Computed values

CrOCl [Pmmn]
functional: PBE
volume: 18 Å³ per atom

cubic CsSrCl3 [Pm-3m]
functional: PBE
volume: 37 Å³ per atom

CdSn5Te6 [P3m1]
functional: r2SCAN+rVV10
volume: 33 Å³ per atom

ZnLiRbS2 [I-4m2, no. 119]
functional: HSEsol
volume: 21 Å³ per atom